Simulation summary

When NaYbS2 (R-3m) is calculated with PBEsol, the spin moment of Yb is 0.51 μB. When Sr8P5I (I-4) is calculated with r2SCAN+rVV10, the field gradient Vzz (I) is 3.13 ×10²¹ V/m², the field gradient's asymmetry (I) is 0.00, the quadrupole coupling size (I) is 52.1 MHz and the highest NQR line (I) is 15.6 MHz.